Calculated properties

Task: estimate the r2SCAN result for W2Ta in Fmmm, orthorhombic.
Answer: E_hull 51 meV/atom, cohesive energy 8.03 eV atom⁻¹, Fermi-level density of states 0.41 per eV per atom, Sommerfeld parameter γ from the bare DOS at EF 2.91 mJ/(mol K²), volumetric mass density 18.44 g/cm³ and spin-orbit-corrected formation energy per atom -0.066 eV atom⁻¹

Task: estimate the r²SCAN+rVV10 result for Ta2S8I in I422.
Answer: E_hull 21 meV/atom, cohesive energy 4.57 eV atom⁻¹, Fermi-level density of states 0.07 per eV per atom, Sommerfeld parameter γ from the bare DOS at EF 1.9 mJ/(mol K²), volumetric mass density 4.79 g/cm³ and spin-orbit-corrected formation energy per atom -0.675 eV atom⁻¹

Q: What does r2SCAN give for Zn5Na in P6/mmm, hexagonal?
A: The E_hull is 33 meV/atom, the cohesive energy is 1.47 eV atom⁻¹, the Fermi-level density of states is 0.24 per eV per atom, the Sommerfeld parameter γ from the bare DOS at EF is 3.42 mJ/(mol K²) and the volumetric mass density is 5.82 g/cm³.

Q: What does r2SCAN give for SrGe in Cmcm, orthorhombic?
A: The E_hull is 18 meV/atom, the cohesive energy is 3.54 eV atom⁻¹, the Fermi-level density of states is 0.37 per eV per atom, the Sommerfeld parameter γ from the bare DOS at EF is 1.76 mJ/(mol K²) and the volumetric mass density is 4.61 g/cm³.

Task: estimate the r2SCAN result for Ir4VMg3 in P4/mmm, tetragonal.
Answer: E_hull 74 meV/atom, cohesive energy 5.22 eV atom⁻¹, Fermi-level density of states 0.54 per eV per atom, Sommerfeld parameter γ from the bare DOS at EF 10.24 mJ/(mol K²), volumetric mass density 12.83 g/cm³ and spin-orbit-corrected formation energy per atom -0.411 eV atom⁻¹

Q: What does r2SCAN give for GaPd3Ba3 in C2/m, monoclinic?
A: The E_hull is 20 meV/atom, the cohesive energy is 3.65 eV atom⁻¹, the Fermi-level density of states is 0.42 per eV per atom, the Sommerfeld parameter γ from the bare DOS at EF is 6.93 mJ/(mol K²) and the volumetric mass density is 6.46 g/cm³.

Q: What does r2SCAN give for MnFe14Zn in Cmmm?
A: The E_hull is 55 meV/atom, the cohesive energy is 4.34 eV atom⁻¹, the Fermi-level density of states is 0.72 per eV per atom, the Sommerfeld parameter γ from the bare DOS at EF is 27.4 mJ/(mol K²) and the volumetric mass density is 7.80 g/cm³.

Task: estimate the r2SCAN result for Au2RuMg8 in Immm, orthorhombic.
Answer: E_hull 58 meV/atom, cohesive energy 2.73 eV atom⁻¹, Fermi-level density of states 0.34 per eV per atom, Sommerfeld parameter γ from the bare DOS at EF 8.8 mJ/(mol K²), volumetric mass density 5.57 g/cm³ and spin-orbit-corrected formation energy per atom -0.299 eV atom⁻¹

Q: What does r2SCAN give for InPt6Pd in P4/mmm, tetragonal?
A: The E_hull is 13 meV/atom, the cohesive energy is 5.30 eV atom⁻¹, the Fermi-level density of states is 1.07 per eV per atom, the Sommerfeld parameter γ from the bare DOS at EF is 20.24 mJ/(mol K²), the volumetric mass density is 18.44 g/cm³ and the spin-orbit-corrected formation energy per atom is -0.206 eV atom⁻¹.

Task: estimate the r2SCAN result for SrCoAl2 in Cmcm.
Answer: E_hull 162 meV/atom, cohesive energy 3.66 eV atom⁻¹, Fermi-level density of states 0.49 per eV per atom, Sommerfeld parameter γ from the bare DOS at EF 4.64 mJ/(mol K²) and volumetric mass density 3.98 g/cm³

Task: estimate the r2SCAN result for InHgSr3 in Cmcm, orthorhombic.
Answer: E_hull 14 meV/atom, cohesive energy 2.12 eV atom⁻¹, Fermi-level density of states 0.66 per eV per atom, Sommerfeld parameter γ from the bare DOS at EF 7.85 mJ/(mol K²), volumetric mass density 5.17 g/cm³ and spin-orbit-corrected formation energy per atom -0.493 eV atom⁻¹

Q: What does r2SCAN give for Ti3AlN2 MAX phase?
A: The E_hull is 15 meV/atom, the cohesive energy is 6.04 eV atom⁻¹, the Fermi-level density of states is 0.50 per eV per atom, the Sommerfeld parameter γ from the bare DOS at EF is 7.08 mJ/(mol K²) and the volumetric mass density is 4.64 g/cm³.

Q: What does r2SCAN give for Ag3TeSe4 in C2/m?
A: The E_hull is 38 meV/atom, the cohesive energy is 2.67 eV atom⁻¹, the Fermi-level density of states is 0.51 per eV per atom, the Sommerfeld parameter γ from the bare DOS at EF is 9.52 mJ/(mol K²), the volumetric mass density is 7.08 g/cm³ and the spin-orbit-corrected formation energy per atom is -0.047 eV atom⁻¹.

Q: What does r2SCAN give for In2MgLa4 in R-3m, rhombohedral?
A: The E_hull is 72 meV/atom, the cohesive energy is 3.56 eV atom⁻¹, the Fermi-level density of states is 0.62 per eV per atom, the Sommerfeld parameter γ from the bare DOS at EF is 10.22 mJ/(mol K²) and the volumetric mass density is 5.73 g/cm³.

Task: estimate the r2SCAN result for CuSeS in P213, cubic.
Answer: E_hull 58 meV/atom, cohesive energy 3.26 eV atom⁻¹, Fermi-level density of states 0.53 per eV per atom, Sommerfeld parameter γ from the bare DOS at EF 3.78 mJ/(mol K²) and volumetric mass density 5.47 g/cm³

Q: What does r2SCAN give for Cu3GeBr2F6 in C2/m, monoclinic?
A: The E_hull is 62 meV/atom, the cohesive energy is 3.58 eV atom⁻¹, the Fermi-level density of states is 0.40 per eV per atom, the Sommerfeld parameter γ from the bare DOS at EF is 11.2 mJ/(mol K²) and the volumetric mass density is 4.91 g/cm³.

Task: estimate the r²SCAN+rVV10 result for MnCu3Te4 in P-43m, cubic.
Answer: E_hull 29 meV/atom, cohesive energy 3.41 eV atom⁻¹, Fermi-level density of states 0.52 per eV per atom, Sommerfeld parameter γ from the bare DOS at EF 9.92 mJ/(mol K²), volumetric mass density 6.59 g/cm³ and spin-orbit-corrected formation energy per atom -0.176 eV atom⁻¹

Q: What does r2SCAN give for Zn4RhMg in Pmma, orthorhombic?
A: The E_hull is 117 meV/atom, the cohesive energy is 2.40 eV atom⁻¹, the Fermi-level density of states is 0.30 per eV per atom, the Sommerfeld parameter γ from the bare DOS at EF is 4.26 mJ/(mol K²) and the volumetric mass density is 7.09 g/cm³.

Task: estimate the r2SCAN result for Ga2Zn2Y in I4/mmm, tetragonal.
Answer: E_hull 0.0 meV/atom, cohesive energy 3.07 eV atom⁻¹, Fermi-level density of states 0.21 per eV per atom, Sommerfeld parameter γ from the bare DOS at EF 2.40 mJ/(mol K²) and volumetric mass density 6.66 g/cm³

Task: estimate the r2SCAN result for MgPd5In4 in P4/mmm.
Answer: E_hull 25 meV/atom, cohesive energy 3.78 eV atom⁻¹, Fermi-level density of states 0.33 per eV per atom, Sommerfeld parameter γ from the bare DOS at EF 7.8 mJ/(mol K²) and volumetric mass density 9.85 g/cm³

Task: estimate the r2SCAN result for In5ZnCo6 in Cmmm, orthorhombic.
Answer: E_hull 198 meV/atom, cohesive energy 3.31 eV atom⁻¹, Fermi-level density of states 0.35 per eV per atom, Sommerfeld parameter γ from the bare DOS at EF 10.0 mJ/(mol K²) and volumetric mass density 9.29 g/cm³

Q: What does r2SCAN give for Y2ScMg3 in P4/mmm?
A: The E_hull is 9 meV/atom, the cohesive energy is 2.98 eV atom⁻¹, the Fermi-level density of states is 0.93 per eV per atom, the Sommerfeld parameter γ from the bare DOS at EF is 13.14 mJ/(mol K²) and the volumetric mass density is 3.12 g/cm³.

Task: estimate the r2SCAN result for Hg2LiCs3F9 in P-3m1, trigonal.
Answer: E_hull 17 meV/atom, cohesive energy 3.15 eV atom⁻¹, Fermi-level density of states 0.17 per eV per atom, Sommerfeld parameter γ from the bare DOS at EF 6.0 mJ/(mol K²), volumetric mass density 6.25 g/cm³ and spin-orbit-corrected formation energy per atom -2.318 eV atom⁻¹

Q: What does r2SCAN give for Ti4C2AsS in P-6m2, hexagonal?
A: The E_hull is 8 meV/atom, the cohesive energy is 6.19 eV atom⁻¹, the Fermi-level density of states is 0.41 per eV per atom, the Sommerfeld parameter γ from the bare DOS at EF is 7.76 mJ/(mol K²) and the volumetric mass density is 5.20 g/cm³.